Calculations on La2Sb (space group I4/mmm, tetragonal) ((001) plane strained biaxially by +3.6%) with r²SCAN yield a lattice strain perpendicular to the (001) planes of -2.358 %.